Calculated properties

r2SCAN+U run on CrGeNbO6 (P42nm) finished: Cr c-axis RMS displacement at 298 K = 0.049 Å, root-mean-square displacement of chromium perpendicular to the c axis at 298 K = 0.055 Å, Ge c-axis RMS displacement at 298 K = 0.050 Å, root-mean-square displacement of germanium perpendicular to the c axis at 298 K = 0.059 Å, Nb c-axis RMS displacement at 298 K = 0.049 Å, root-mean-square displacement of niobium perpendicular to the c axis at 298 K = 0.061 Å
r2SCAN meta-GGA run on RuAsTe (P21/c) finished: u_rms(Te) along a at 298 K = 0.061 Å, b-axis RMS displacement of Te at 298 K = 0.058 Å, Te c-axis RMS displacement at 298 K = 0.061 Å
r2SCAN meta-GGA run on Y2RhSi2 (C2/m) finished: u_rms(Si) along a at 298 K = 0.082 Å, b-axis RMS displacement of Si at 298 K = 0.069 Å, Si c-axis RMS displacement at 298 K = 0.074 Å
r2SCAN+U run on Ba2FeInO5 (Imma) finished: u_rms(In) along a at 298 K = 0.061 Å, b-axis RMS displacement of In at 298 K = 0.082 Å, In c-axis RMS displacement at 298 K = 0.061 Å, u_rms(O) along a at 298 K = 0.113 Å, b-axis RMS displacement of O at 298 K = 0.100 Å, O c-axis RMS displacement at 298 K = 0.103 Å